Computed values

r²SCAN gives tricopper silicide (Cmmm) an unscreened Drude plasma frequency ħω_p of 7.85 eV, a smallest principal Drude plasma energy ħω_p of 7.36 eV, an energy of the lowest-lying plasmon of 16.91 eV, a plasmonic quality factor −ε<sub>1</sub>/ε<sub>2</sub> at 633 nm of 0.67, a solar absorptivity of the opaque material of 27 % and a visible transmittance T<sub>vis</sub> at a film thickness of 10 nm of 22 %.
r2SCAN+rVV10 predicts that Y<sub>6</sub>SnAs<sub>2</sub>Te<sub>3</sub> (C2/m) has an unscreened Drude plasma frequency ħω_p of 3.56 eV, a smallest principal Drude plasma energy ħω_p of 3.02 eV, an energy of the lowest-lying plasmon of 15.70 eV, a solar absorptivity of the opaque material of 63 %, a visible transmittance T<sub>vis</sub> at a film thickness of 10 nm of 48 % and a hyperbolic spectral bandwidth Δ(ħω) of 0.06 eV.
r2SCAN+rVV10 predicts that BaSrCuZn (R3m) has an unscreened Drude plasma frequency ħω_p of 3.60 eV, a smallest principal Drude plasma energy ħω_p of 3.26 eV, an energy of the lowest-lying plasmon of 6.74 eV, a plasmonic quality factor −ε<sub>1</sub>/ε<sub>2</sub> at 633 nm of 1.7, a solar absorptivity of the opaque material of 32 % and a visible transmittance T<sub>vis</sub> at a film thickness of 10 nm of 50 %.
r²SCAN gives Ca<sub>3</sub>Au<sub>2</sub>Ga (P4/mmm) an unscreened Drude plasma frequency ħω_p of 5.77 eV, a smallest principal Drude plasma energy ħω_p of 4.96 eV, an energy of the lowest-lying plasmon of 11.08 eV, a plasmonic quality factor −ε<sub>1</sub>/ε<sub>2</sub> at 633 nm of 1.5, a solar absorptivity of the opaque material of 28 % and a visible transmittance T<sub>vis</sub> at a film thickness of 10 nm of 52 %.
r²SCAN gives RuPtCuSi (F-43m) an unscreened Drude plasma frequency ħω_p of 5.61 eV, an energy of the lowest-lying plasmon of 20.09 eV, a solar absorptivity of the opaque material of 44 %, a visible transmittance T<sub>vis</sub> at a film thickness of 10 nm of 29 % and a mean interband ε″ (800–2500 nm) of 21.
r2SCAN+rVV10 predicts that AgSn<sub>2</sub>GeTe<sub>4</sub> (P2/m) has an unscreened Drude plasma frequency ħω_p of 3.44 eV, a smallest principal Drude plasma energy ħω_p of 3.17 eV, an energy of the lowest-lying plasmon of 15.15 eV, a plasmonic quality factor −ε<sub>1</sub>/ε<sub>2</sub> at 633 nm of 0.16, a solar absorptivity of the opaque material of 36 % and a visible transmittance T<sub>vis</sub> at a film thickness of 10 nm of 15 %.
r²SCAN gives La2W2N5 (P4/mmm) an unscreened Drude plasma frequency ħω_p of 3.92 eV, a smallest principal Drude plasma energy ħω_p of 3.12 eV, an energy of the lowest-lying plasmon of 13.67 eV, a solar absorptivity of the opaque material of 56 %, a visible transmittance T<sub>vis</sub> at a film thickness of 10 nm of 38 % and a hyperbolic spectral bandwidth Δ(ħω) of 0.00 eV.
r²SCAN gives CoZnIn (Pmmm) an unscreened Drude plasma frequency ħω_p of 1.95 eV, a smallest principal Drude plasma energy ħω_p of 1.75 eV, an energy of the lowest-lying plasmon of 12.80 eV, a plasmonic quality factor −ε<sub>1</sub>/ε<sub>2</sub> at 633 nm of 0.11, a solar absorptivity of the opaque material of 42 % and a visible transmittance T<sub>vis</sub> at a film thickness of 10 nm of 26 %.
r²SCAN gives Pd<sub>3</sub>Zn<sub>5</sub> (Cmmm) an unscreened Drude plasma frequency ħω_p of 6.31 eV, a smallest principal Drude plasma energy ħω_p of 5.28 eV, an energy of the lowest-lying plasmon of 12.06 eV, a plasmonic quality factor −ε<sub>1</sub>/ε<sub>2</sub> at 633 nm of 0.96, a solar absorptivity of the opaque material of 30 % and a visible transmittance T<sub>vis</sub> at a film thickness of 10 nm of 41 %.
r²SCAN predicts that Pd<sub>2</sub>TaIn (P4/mmm) has an unscreened Drude plasma frequency ħω_p of 6.15 eV, a smallest principal Drude plasma energy ħω_p of 5.85 eV, an energy of the lowest-lying plasmon of 11.74 eV, a plasmonic quality factor −ε<sub>1</sub>/ε<sub>2</sub> at 633 nm of 0.26, a solar absorptivity of the opaque material of 37 % and a visible transmittance T<sub>vis</sub> at a film thickness of 10 nm of 34 %.
r²SCAN gives LaScAu4In2 (R-3m) an unscreened Drude plasma frequency ħω_p of 4.57 eV, a smallest principal Drude plasma energy ħω_p of 4.39 eV, an energy of the lowest-lying plasmon of 11.46 eV, a plasmonic quality factor −ε<sub>1</sub>/ε<sub>2</sub> at 633 nm of 0.84, a solar absorptivity of the opaque material of 33 % and a visible transmittance T<sub>vis</sub> at a film thickness of 10 nm of 34 %.
r²SCAN predicts that CaNb2Ga4 (I4/mmm) has an unscreened Drude plasma frequency ħω_p of 4.10 eV, a smallest principal Drude plasma energy ħω_p of 3.73 eV, an energy of the lowest-lying plasmon of 16.04 eV, a solar absorptivity of the opaque material of 47 %, a visible transmittance T<sub>vis</sub> at a film thickness of 10 nm of 27 % and a hyperbolic spectral bandwidth Δ(ħω) of 0.00 eV.
r²SCAN gives YRh<sub>5</sub>As<sub>2</sub> (Immm) an unscreened Drude plasma frequency ħω_p of 3.52 eV, a smallest principal Drude plasma energy ħω_p of 3.22 eV, an energy of the lowest-lying plasmon of 15.08 eV, a plasmonic quality factor −ε<sub>1</sub>/ε<sub>2</sub> at 633 nm of 0.10, a solar absorptivity of the opaque material of 40 % and a visible transmittance T<sub>vis</sub> at a film thickness of 10 nm of 20 %.